Cs2AgAuI3Cl3 (Fmm2, No. 42) by MACE-MPA-0+D3(BJ) (machine-learned potential) -> unit cell volume 1429 Å³, number of atoms in the cell 40